Computed values

LDA run on C6 Nb5 Ti1 (C2/m) finished: unit cell volume (24 atoms) = 255.8 Å³